First-principles data

formula & theory & remark & result \\
\hline
P-3m1 Sb2Te(0001) on I4/mmm Ca2ZnN2(001) & r²SCAN+rVV10 & this method failed a lab check: work of separation & work of interfacial separation 0.55 J/m2 \\
R-3m AgScO$_2$ (01-12) covered by C2/c Y$_2$SiO$_5$ (10-1) & r²SCAN+rVV10 & - & work of interfacial separation 1.15 J/m2; minimum interfacial distance 2.14 Å; interface dipole Δ 0.32 eV \\
P2$_1$/c NdS$_2$ (100) covered by Fm-3m GeTe (100) & r²SCAN+rVV10 & - & work of interfacial separation 0.946 J/m2; minimum interfacial distance 2.58 Å; interface dipole Δ -0.752 eV \\
P63/mmc Be(0001) on R-3m Bi2Te3(0001) & r²SCAN+rVV10 & this method failed a lab check: work of separation & work of interfacial separation 0.281 J/m2 \\
Sn (100) on a C-ended MoC (0001) (tungsten carbide type) substrate & r²SCAN+rVV10 & - & work of separation (WoS) 2.91 J/m2; W$_{adh}$ (upper limit 2 × metal surface energy) 1.19 J/m2; contact angle θ 0 °; interfacial distance 1.81 Å \\
I4/mmm In(110) on P63/mmc AuSn(10-11), fit 3 & r²SCAN+rVV10 & - & work of interfacial separation 1.46 J/m2; minimum interfacial distance 2.74 Å; work function difference (film minus the substrate) -0.520 eV \\
Fd-3m Si (100) covered by R-3m Bi$_4$Te$_3$ (10-14) & r²SCAN+rVV10 & - & work of interfacial separation 1.46 J/m2; minimum interfacial distance 2.53 Å; interface dipole Δ -0.380 eV \\
R-3c AlF$_3$ (10-14) covered by R-3c MgCO$_3$ (10-14) & r²SCAN+rVV10 & - & work of interfacial separation 1.82 J/m2; minimum interfacial distance 1.94 Å; interface dipole Δ -3.49 eV \\
P-3m1 SnS2(0001) on P-1 CaGe2O5(100) & r²SCAN+rVV10 & - & work of interfacial separation 0.306 J/m2; minimum interfacial distance 2.76 Å; interface dipole Δ -0.173 eV \\